Rb3MgCo2F9 in P4/mmm by PBE+U -> unit cell volume (Z = 1) 216.0 Å³
PdCuIn₂ in Fm3̄m by hybrid DFT (HSE06) -> cell volume (16 atoms) 275.9 Å³, volume per atom 17.25 Å³